DFT results

Formula  Theory  Remark  Result
NiSi3P4(102) (I-42m) with a Li(100) (Im-3m) overlayer  r²SCAN+rVV10  this method failed a lab check: work of separation  work per unit area to separate the interface into two free surfaces 1.86 J/m^2
C2/c Lu2SiO5(10-1) on P42/mnm TiO2(110)  r²SCAN+rVV10  -  work per unit area to separate the interface into two free surfaces 1.05 J/m^2; minimum interfacial distance 2.04 Å; interface dipole -0.388 eV
MgV2O6(001) (C2/m) with a W2C(010) (Pbcn) overlayer  r²SCAN+rVV10  this method failed a lab check: work of separation  work per unit area to separate the interface into two free surfaces 2.35 J/m^2
K2PdCl6(110) (Fm-3m) with a Ca3BiN(110) (Pm-3m) overlayer  r²SCAN+rVV10  -  work per unit area to separate the interface into two free surfaces 1.71 J/m^2; minimum interfacial distance 2.58 Å
Tl2PtCl6(111) (Fm-3m) with a CaF2(111) (Fm-3m) overlayer  r²SCAN+rVV10  -  work per unit area to separate the interface into two free surfaces 0.383 J/m^2; minimum interfacial distance 2.54 Å; interface dipole -0.00534 eV
SrZn2P2(0001) (P-3m1) with a BaTe(100) (Fm-3m) overlayer  r²SCAN+rVV10  -  work per unit area to separate the interface into two free surfaces 0.601 J/m^2; minimum interfacial distance 2.74 Å; interface dipole -1.03 eV
NaH(100) (Fm-3m) with a BN(110) (F-43m) overlayer  r²SCAN+rVV10  -  work per unit area to separate the interface into two free surfaces 0.729 J/m^2; minimum interfacial distance 1.22 Å; interface dipole 1.65 eV
ScNiSb(110) (F-43m) with a Li2Se(110) (Fm-3m) overlayer  r²SCAN+rVV10  -  work per unit area to separate the interface into two free surfaces 1.26 J/m^2; minimum interfacial distance 2.60 Å; interface dipole -1.45 eV
Cu2GeTe3(010) (Imm2) with a Ga(111) (Cmce) overlayer  r²SCAN+rVV10  -  work per unit area to separate the interface into two free surfaces 0.904 J/m^2; minimum interfacial distance 2.47 Å; CPD -0.309 eV
Im-3m Li(111) on Im-3m K(111)  r²SCAN+rVV10  -  work per unit area to separate the interface into two free surfaces 0.485 J/m^2; minimum interfacial distance 3.64 Å; CPD 0.644 eV
CaMg2N2(0001) (P-3m1) with a TiAl3(101) (I4/mmm) overlayer  r²SCAN+rVV10  this method failed a lab check: work of separation  work per unit area to separate the interface into two free surfaces 1.35 J/m^2
RbCl(100) (Fm-3m) with a ZnS(100) (F-43m) overlayer, coincidence cell 2  r²SCAN+rVV10  -  work per unit area to separate the interface into two free surfaces 0.381 J/m^2; minimum interfacial distance 2.36 Å; interface dipole 1.44 eV
Pnma NiSi(111) on P21/m HfSe3(10-1), fit 2  r²SCAN+rVV10  this method failed a lab check: work of separation  work per unit area to separate the interface into two free surfaces 1.46 J/m^2
RuSb2(010) (Pnnm) with an Al(110) (Fm-3m) overlayer, coincidence cell 3  r²SCAN+rVV10  this method failed a lab check: work of separation  work per unit area to separate the interface into two free surfaces 1.72 J/m^2
BaS3(101) (P-421m) with a ZrSi(001) (Cmcm) overlayer  r²SCAN+rVV10  this method failed a lab check: work of separation  work per unit area to separate the interface into two free surfaces 1.90 J/m^2
NbFeSb(110) (F-43m) with a TbN(100) (Fm-3m) overlayer  r²SCAN+rVV10  -  work per unit area to separate the interface into two free surfaces 1.72 J/m^2; minimum interfacial distance 2.06 Å; interface dipole -1.21 eV
C(0001) (P63/mmc) with a TaP(103) (I41md) overlayer  r²SCAN+rVV10  -  work per unit area to separate the interface into two free surfaces 0.378 J/m^2; minimum interfacial distance 3.28 Å; CPD 0.658 eV
LaPd3(100) (Pm-3m) with a TiN(100) (Fm-3m) overlayer  r²SCAN+rVV10  -  work per unit area to separate the interface into two free surfaces 2.67 J/m^2; minimum interfacial distance 2.18 Å; CPD -2.09 eV
ZnGa2O4(111) (Fd-3m) with a MoSe2(0001) (P63/mmc) overlayer  r²SCAN+rVV10  -  work per unit area to separate the interface into two free surfaces 0.786 J/m^2; minimum interfacial distance 2.33 Å; interface dipole -0.709 eV
SrSe(100) (Fm-3m) with a CdSe(10-10) (P63mc) overlayer  r²SCAN+rVV10  -  work per unit area to separate the interface into two free surfaces 0.45 J/m^2; minimum interfacial distance 2.74 Å; interface dipole 1.53 eV
C2/c CaGa4O7(100) on P42/mnm GeO2(100)  r²SCAN+rVV10  -  work per unit area to separate the interface into two free surfaces 1.63 J/m^2; minimum interfacial distance 1.90 Å; interface dipole -0.79 eV
AlTi4N3(0001) (P63/mmc) with an Ag(111) (Fm-3m) overlayer, coincidence cell 2  r²SCAN+rVV10  -  work per unit area to separate the interface into two free surfaces 3.38 J/m^2; minimum interfacial distance 2.79 Å; CPD -0.497 eV
Imma Zn2SnO4(010) [spinel (110)] on I-42m Cu2CdGeSe4(001)  r²SCAN+rVV10  -  work per unit area to separate the interface into two free surfaces 0.66 J/m^2; minimum interfacial distance 1.94 Å; interface dipole 0.36 eV
BaZrN2(001) (P4/nmm) with an As2Te3(100) (C2/m) overlayer  r²SCAN+rVV10  -  work per unit area to separate the interface into two free surfaces 0.544 J/m^2; minimum interfacial distance 2.06 Å; interface dipole 2.10 eV